DFT results

Formula	Space group	System	Method	Remark	Result
NZP-type SrZr4(PO4)6	-	-	DFT (r2SCAN)	-	u_rms,∥c(Sr, 298 K) 0.071 Å; rms thermal displacement of Sr atoms normal to the c axis at 298 K 0.214 Å; u_rms,∥c(Zr, 298 K) 0.065 Å; rms thermal displacement of Zr atoms normal to the c axis at 298 K 0.073 Å; u_rms,∥c(P, 298 K) 0.079 Å; rms thermal displacement of P atoms normal to the c axis at 298 K 0.074 Å
C9H3F5O2	P-1	-	r²SCAN+rVV10	-	effective electron mass at 3° to the a direction 2.7 m_e; electron effective mass along a direction 16° from [01−1] 26 m_e
Mg2Zr2Zn	I4/mmm	-	MACE-MPA-0 (machine-learned potential)	-	B0 60 GPa
melilite-type Sm2Be2GeO7	-	-	hybrid DFT (HSE06)	-	optical dielectric constant 3.46; refractive index 1.86; double refraction 0.041; electronic zero-frequency reflectivity R(0) 0.090; electronic polarisability 14.7 Å³ per formula unit
Si0.47Al0.46Ti0.07O1.493N0.185 glass	-	-	hybrid DFT (HSE06)	a learned potential made the glass	calculated gap with tail states 3.544 eV
Sr2CaAg3	P-3m1	-	DFT (r2SCAN)	-	unscreened free-carrier plasma energy ħω_p 5.01 eV; energy of the lowest-lying plasmon 7.11 eV; plasmonic quality factor −ε1/ε2 at 633 nm 0.01; opaque-surface solar absorptance α_sol 36 %; visible light transmission (VLT) through a 10 nm film 40 %; energy width ΔE of the hyperbolic window 0.00 eV
RbPuSn2Br8	P-1	-	r²SCAN+rVV10	-	total magnetic moment per atom 0.42 μ_B/atom
Fr2Ag3Cl5	C2/m	on the lattice of Fr2Na3Cl5	DFT (r2SCAN)	-	lowest Γ-point phonon frequency excluding acoustic modes (imaginary reported as negative) -46.79 1/cm
RbNiIO6	P312	-	DFT (r2SCAN)	-	energy above the convex hull 3 meV/atom; E_coh per atom 3.49 eV atom⁻¹; ρ 4.44 g/cm^3; spin-orbit-corrected formation energy per atom -0.848 eV atom⁻¹
ZrSnSe4	Cmc21	-	hybrid DFT (HSE06)	-	calculated electronic band gap 1.03 eV
FePdPtAg	P4mm	-	DFT (r2SCAN)	-	local magnetic moment on Fe 3.43 Bohr magnetons; local magnetic moment on Pd 0.29 Bohr magnetons; local magnetic moment on Pt 0.36 Bohr magnetons
TiNbV4	F-43m	on the lattice of TiNbCr4	PBEsol+SOC	-	electronic density of states near the Fermi level (within about 0.2 eV) 1.600 states/eV per atom